Calculated properties

| crystal | symmetry | method | result |
|---|---|---|---|
| B3NO10Pb3 | Pnma | HSE06+D3 | unit cell volume (Z = 4) 901.7 Å³ |
| NaLi5 | P-62m | r2SCAN meta-GGA | unit cell volume 143.3 Å³; number of formula units Z 1; volume per atom 23.89 Å³ |
| NiPt2Zn | I4/mmm | r2SCAN meta-GGA | unit cell volume 109.4 Å³; number of atoms in the cell 8 |
| SbNbO4 | Pnna | DFT (PBE) | unit cell volume (Z = 4) 340.6 Å³; volume per atom 14.19 Å³ |
| GePt2Ti | Cmcm | r2SCAN meta-GGA | unit cell volume (Z = 4) 246.1 Å³ |
| MnTe3Zn2 | P3m1 | r²SCAN+rVV10 | unit cell volume (6 atoms) 174.1 Å³ |
| C26H20N2O8 | P-1 | r²SCAN+rVV10 | unit cell volume (56 atoms) 518.6 Å³ |
| Ga2SeTe | R3m | PET-OMat-S+D3(BJ) (machine-learned potential) | unit cell volume (hexagonal axes) 325.6 Å³; number of atoms in the cell 12 |